{"formula": "Y2SiTe", "sg": "R-3m", "xc": "DFT-r2SCAN", "free path beyond which half of the heat is carried at 300 K by the Boltzmann equation in r2SCAN [nm]": 42.8, "share of the heat-carrying phonons' scattering that is by four-phonon collisions at 300 K by the Boltzmann equation in r2SCAN [%]": 13.5, "rise in the lattice thermal conductivity in r2SCAN at 300 K with one isotope of each element [%]": 5.8}
{"formula": "Cu₂ZnGeTe₃S", "sg": "Cm", "xc": "DFT-r2SCAN", "free path beyond which half of the heat is carried at 300 K by the Boltzmann equation in r2SCAN [nm]": 105.2, "share of the heat-carrying phonons' scattering that is by four-phonon collisions at 300 K by the Boltzmann equation in r2SCAN [%]": 12.5}
{"formula": "BaCrTeO₆", "sg": "C2", "xc": "DFT-r2SCAN", "free path beyond which half of the heat is carried at 300 K by the Boltzmann equation in r2SCAN [nm]": 16.9, "share of the heat-carrying phonons' scattering that is by four-phonon collisions at 300 K by the Boltzmann equation in r2SCAN [%]": 5.3}